Compound, Symmetry, System, Theory, Remark, Result
Ni₆PdFe₅, Immm, -, SevenNet-l3i5 (machine-learned potential), without LO-TO splitting, highest-frequency Γ mode without LO–TO splitting 271 cm-1
ZnSiO3, Pbca, -, r²SCAN, -, conduction-band Fröhlich electron–phonon coupling constant 2.05; polaron binding energy E_pol (electron) 137 meV; polaron-renormalized electron effective mass 0.63 m_0; ⟨ħω_LO⟩ 65 meV
NpGa₂InI₆, R3, -, r2SCAN+U, -, electric field gradient Vzz at In 0.60 ×10²¹ V/m²; EFG asymmetry parameter η at the In site 0.00; absolute value of eQV_zz/h at the indium nucleus 11.1 MHz; maximum indium nuclear quadrupole resonance (NQR) frequency 1.86 MHz
Ga₂TeSeS, Cc, -, r2SCAN+rVV10, -, absolute value of eQV_zz/h at the sulfur nucleus 23.5 MHz; maximum sulfur nuclear quadrupole resonance (NQR) frequency 12.5 MHz
silver selenate (Ag₂SeO₄), Fddd, -, r2SCAN with spin–orbit coupling, "The undoped crystal's own electrons and holes change the coefficient by 10 μV/K or more up to 10¹⁸ per cm³ at 600 K and up to 10¹⁹ at 900 K, and the second set's often at heavier doping and lower temperature too. Those values, of which some even have their sign reversed, hang on the gap, and on giving electrons and holes the same relaxation time. r2SCAN usually makes a gap too narrow. HSE06 gives these bands a gap of 2.16 eV", "σa/τ (undoped, 600 K) 0.0025 ×10¹⁸ per Ω m s; σa/τ (undoped, 900 K) 0.074 ×10¹⁸ per Ω m s; undoped electrical conductivity over relaxation time along the b axis at 600 K 0.0026 ×10¹⁸ per Ω m s; undoped electrical conductivity over relaxation time along the b axis at 900 K 0.078 ×10¹⁸ per Ω m s; σc/τ (undoped, 600 K) 0.0034 ×10¹⁸ per Ω m s; σc/τ (undoped, 900 K) 0.10 ×10¹⁸ per Ω m s"
AgGeTe₂, Pmn2₁, -, r2SCAN+rVV10, -, colour parameter L* 67; a* (CIELAB colour) 1; CIELAB yellow-blue coordinate b* 3; CIELAB chroma C* 3
Y₆BaSi₃B₆O₂₄F₂, P3m1, -, an estimate of Ce³⁺'s light (r2SCAN+U ΔSCF and a learned potential's force constants), -, estimated bandwidth of each component of the Ce³⁺ emission doublet at 300 K 215 meV
ZnNa₂Si, Cmcm, -, r²SCAN, -, ρλ figure of merit along the worst transport axis 592 ×10⁻¹⁶ Ω m²
AuPd₄, Immm, +1% biaxial strain in the (010) plane, r²SCAN, -, lowest optical phonon frequency at Γ (imaginary shown as negative) 63.57 cm-1
C₄H₂N₂O₄, P2₁/c, at 3 GPa, SevenNet-0+D3(BJ) (machine-learned potential), -, lowest optical phonon frequency at Γ (imaginary shown as negative) 105.7 cm-1
Na₃I₂Br, I4/mmm, -, r2SCAN+rVV10, -, formation energy relative to the convex hull 15 meV atom⁻¹; cohesive energy 2.86 eV per atom; density ρ 3.65 g/cm³; SOC-corrected formation energy -1.555 eV per atom
NiGePoO, P4/nmm, -, r2SCAN+rVV10, -, local magnetic moment on Ni 0.22 μ_B
SrCuAu, P-6m2, -, r²SCAN, -, Fermi-level DOS projected onto Sr 4d orbitals (per eV per Sr atom) 0.37; Fermi-level DOS projected onto Cu 3d orbitals (per eV per Cu atom) 0.065; Fermi-level DOS projected onto Au 5d orbitals (per eV per Au atom) 0.047
IrNiCo₈, P3m1, -, PBEsol, -, density of states within about 0.2 eV of the Fermi energy 0.968 states/eV per atom; spin polarisation in the vicinity of the Fermi level -40.29 %; maximum spin magnetic moment on a single atom 1.666 μ_B
La₃NSe₃, Pnma, -, r2SCAN+rVV10, -, electron effective mass along the b axis 0.39 m_0; electron effective mass me* along the c direction 0.75 m_0; effective mass of electrons along the crystallographic a axis 0.81 m_0
GeN₂, Pa3̄, on the lattice of SiN2, LDA, without LO-TO splitting, highest-frequency Γ mode without LO–TO splitting 1214 cm-1
Ti₂GaTe₄, C2/m, -, r2SCAN+rVV10, -, formation energy per atom -0.6 eV per atom
BiPdMg (101̄1) surface, P6₃/mmc, another cut, r2SCAN+rVV10, perhaps lowered by a distortion, surface energy γ 0.7 J m-2
Co₂MnLa, R3̄m, -, r²SCAN, -, mean La Bader volume 25.2 Å³; mean Mn Bader volume 17.2 Å³; mean Co Bader volume 18.2 Å³
Sr₂H₃I, P3̄m1, -, r²SCAN, -, Sr-projected ⟨ωph⟩ 109 cm-1; H-projected ⟨ωph⟩ 787 cm-1; I-projected ⟨ωph⟩ 74 cm-1
RbNaLi6Si2O8, C2/m, "(20-3) surface, ending in Li (out of Li2Si) over Rb0.5O2 (out of RbNaLi2O6), O, LiSi (out of Li2Si), Li (out of Li2Si), Rb0.5NaLi2O4 (out of RbNaLi2O6), O, LiSi (out of Li2Si) and Li2Si", r²SCAN, -, "shift of the outer Li atoms toward the vacuum, relative to the slab midplane -0.05 angstrom"
Ag₈VTi₅, Cmmm, -, PBEsol, not the ground state, density of states within about 0.4 eV of the Fermi energy 0.723 states/eV per atom; spin polarisation in the vicinity of the Fermi level 14.95 %; maximum spin magnetic moment on a single atom 1.953 μ_B
Sn₁₂InAu₄, Im3̄, -, r²SCAN, -, formation energy per atom 0.0 eV per atom
Ag₅CaF₈, I4̄, -, r²SCAN, -, formation energy relative to the convex hull 20 meV atom⁻¹; cohesive energy 3.52 eV per atom; density ρ 6.42 g/cm³